Simulation summary

formula & space group & case & functional & remark & result \\
\hline
Zr3CoIr2ZnAl2 & Amm2 & - & DFT (r2SCAN) & - & states at the Fermi level 0.57 per eV per atom \\
ZnTcTi3 & #107 & - & DFT (r2SCAN) & - & bulk modulus 144 GPa \\
titanium niobium iron antimonide Ti$_3$NbFe$_6$Sb$_4$ & Cmm2 & - & DFT (r2SCAN) & - & volume 15.6 Å³/atom \\
strontium phosphide SrP$_3$ & C2/m & point defect O$_{\mathrm{P}}$, Wyckoff 8j, (x, y, z) = (0.15, 0.25, 0.99), defect E$_f$ minimized over growth conditions & r2SCAN with HSE06 band edges & further charges may be stable & formation energy with Fermi level in mid gap 2.31 eV \\